Calculated properties

- tetragonal Ta$_{2}$Pt$_{9}$Al (P4/mmm, no. 123): r2SCAN G 99.0 GPa, modulus of elasticity 264 GPa, Poisson's ratio σ 0.33, theoretical density 19.3 g cm⁻³, inverse volume compressibility 265 GPa, A$_{U}$ 0.14
- rhombohedral Sc$_{4}$Au$_{3}$In (R-3m, no. 166): r2SCAN G 35.0 GPa, modulus of elasticity 94.2 GPa, Poisson's ratio σ 0.35, theoretical density 9.16 g cm⁻³, inverse volume compressibility 103 GPa, A$_{U}$ 0.60